Calculated properties

## VCu2FrS4 (Ama2, orthorhombic)
r2SCAN+rVV10 results
magnetic moment: 0.00 μB/formula unit

## Mg7Y2 (R-3m, rhombohedral)
r2SCAN results
net moment: 0.00 μB/formula unit

## EuF2 (Fm-3m, cubic)
LDA results
total moment μ_tot: 7.00 μB per formula unit

## AlLaSr2O5 (Fmmm, orthorhombic)
r2SCAN results
total moment μ_tot: 0.00 μB per formula unit

## NbSe2 (P6_3/mmc, hexagonal)
r2SCAN results
remark: the magnetic order is undecided
magnetic moment per formula unit: 0.4 μB

## AuFe8 (C2/m, monoclinic)
PBEsol results
remark: another spin order may be lower
magnetic moment: 19.98 μB per formula unit

## Cu5Co (P4/mmm, tetragonal)
HSE06 results
remark: another spin order may be lower
magnetic moment: 2.26 μB/formula unit

## Sn5Si (Pm, monoclinic)
r2SCAN results
total moment μ_tot: 0.00 μB per formula unit

## In2Ti4C3 (P6_3/mmc, hexagonal)
r2SCAN+rVV10 results
net moment per formula unit: 0.00 μB

## Cu3Mn3AsSb2 (P3m1)
PBE results
remark: another spin order may be lower
total magnetic moment: 12.95 μB per formula unit

## Cu4Te5Se (Pmmn, orthorhombic)
r2SCAN results
total moment μ_tot: 0.00 μB per formula unit

## Ga5Co4Rh (P4/mmm, tetragonal)
PBEsol results
remark: other calculations of this phase find no net moment
magnetic moment: 0.62 μB per formula unit